Simulation summary

DFT (PBEsol) predicts that B1 hafnium carbide (HfC) has a mean linear thermal expansion coefficient at 300 K of 5.338 10⁻⁶/K, a mean Grüneisen parameter at 300 K of 1.601, a heat capacity at constant pressure at 300 K of 37.90 J/(mol K) and an entropy at 298.15 K of 38.80 J/(mol K). As measured, it has a linear thermal expansion coefficient of 6.3 10⁻⁶/K (ceramic, mean up to the given temperature), a heat capacity of 37.4 J/(mol K) (B1) and a standard entropy of 9.85 cal/(mol K) (298 K).
DFT (PBEsol) gives ordered Ba0.5Sr0.5 (space group Pm-3m, cubic) a mean linear thermal expansion coefficient at 300 K of 22.70 10⁻⁶/K, a mean Grüneisen parameter at 300 K of 0.926, a heat capacity at constant pressure at 300 K of 26.24 J/(mol K) and an entropy at 298.15 K of 58.88 J/(mol K).
DFT (PBEsol) gives SrFe2As2 (space group Fmmm) a mean linear thermal expansion coefficient at 300 K of 12.34 10⁻⁶/K, a mean Grüneisen parameter at 300 K of 1.183, a heat capacity at constant pressure at 300 K of 118.30 J/(mol K) and an entropy at 298.15 K of 153.35 J/(mol K).
PET-OMAD-S (machine-learned potential) predicts that ordered Si0.5Ge0.5O2 (space group I41md, tetragonal) has a mean linear thermal expansion coefficient at 300 K of 5.517 10⁻⁶/K, a mean Grüneisen parameter at 300 K of 1.325, a heat capacity at constant pressure at 300 K of 48.03 J/(mol K) and an entropy at 298.15 K of 33.93 J/(mol K).
DFT (PBEsol) gives TiSi3Ru4 (space group Im-3m, cubic) a mean linear thermal expansion coefficient at 300 K of 7.920 10⁻⁶/K, a mean Grüneisen parameter at 300 K of 2.275, a heat capacity at constant pressure at 300 K of 178.88 J/(mol K) and an entropy at 298.15 K of 190.00 J/(mol K).
DFT (PBEsol) gives ScY3Sb4 (space group Pm-3m, cubic) a mean linear thermal expansion coefficient at 300 K of 10.79 10⁻⁶/K, a mean Grüneisen parameter at 300 K of 1.479, a heat capacity at constant pressure at 300 K of 195.04 J/(mol K) and an entropy at 298.15 K of 306.48 J/(mol K).
PET-OMAD-S (machine-learned potential) gives sodium yttrium sulfide (NaYS2) (space group R-3m, rhombohedral) a mean linear thermal expansion coefficient at 300 K of 24.24 10⁻⁶/K, a mean Grüneisen parameter at 300 K of 2.002, a heat capacity at constant pressure at 300 K of 97.08 J/(mol K) and an entropy at 298.15 K of 123.28 J/(mol K).
DFT (PBEsol) predicts that rock salt scandium antimonide (ScSb) (space group Fm-3m, cubic) has a mean linear thermal expansion coefficient at 300 K of 11.02 10⁻⁶/K, a mean Grüneisen parameter at 300 K of 1.474, a heat capacity at constant pressure at 300 K of 48.38 J/(mol K) and an entropy at 298.15 K of 71.24 J/(mol K).
DFT (PBEsol) predicts that rock-salt CsH (space group Fm-3m) (remark: doubtful) has a mean linear thermal expansion coefficient at 300 K of 35.94 10⁻⁶/K, a mean Grüneisen parameter at 300 K of 0.995, a heat capacity at constant pressure at 300 K of 41.36 J/(mol K) and an entropy at 298.15 K of 72.26 J/(mol K). In the lab, CsH (Fm-3m) shows a heat capacity of 40.6 J/(mol K) (298 K).